| compound | symmetry | method | result |
|---|---|---|---|
| ordered Ba1.75Ca0.25CuIrO6 | No. 3 | r2SCAN+U | unit cell volume (40 atoms) 527.2 Å³ |
| Bi2SiS5 | P-1 | r2SCAN+rVV10 | unit-cell volume (Z = 2) 434.2 Å³; volume per atom 27.14 Å³ |